According to DFT-r2SCAN, Ca8MgGa2 (Immm) has a conventional cell volume of 713.2 Å³ and a number of atoms in the cell of 22. At the DFT-r2SCAN level, Sr2Ni3Sb2O12 (C2/m) shows a conventional cell volume of 500.8 Å³, a number of atoms in the cell of 38 and a volume per atom of 13.18 Å³. According to DFT-r2SCAN, Ba2YCu4O8 (Cmmm) has a unit cell volume of 402.9 Å³, a number of formula units Z of 2 and a volume per atom of 13.43 Å³. At the BLYP level, TiMoIr3Co3 (P-4m2) shows a unit-cell volume (8 atoms) of 110.6 Å³.